Computed values

tetragonal Rb2Na2SeS [P4mm, no. 99] / HSE06 / theoretical smallest direct gap: 3.23 eV / theoretical SOC-corrected band gap: 3.07 eV
BaCe4S8 [C2/m] / HSE06 / theoretical smallest direct gap: 1.03 eV